Computed values

Crystal	Symmetry	Method	Result
Rb3Y2InO6	C2/m, no. 12	r²SCAN	energy above the convex hull 26 meV/atom; cohesive energy (E_coh) 5.02 eV atom⁻¹; ρ 5.38 g cm⁻³
Rb2MnSbF6	I4/mmm, no. 139	r²SCAN+U	energy above the convex hull 227 meV/atom; ρ 4.03 g cm⁻³; formation energy E_f calculated with spin–orbit coupling (SOC) -2.600 eV atom⁻¹
Rb2PbCeO4	P2/m	r²SCAN	energy above the convex hull 78 meV/atom; cohesive energy (E_coh) 4.65 eV atom⁻¹; ρ 6.39 g cm⁻³; formation energy E_f calculated with spin–orbit coupling (SOC) -2.157 eV atom⁻¹
Cs2TcF6	P-3m1	r²SCAN	energy above the convex hull 0.0 meV/atom; cohesive energy (E_coh) 4.32 eV atom⁻¹; ρ 4.68 g cm⁻³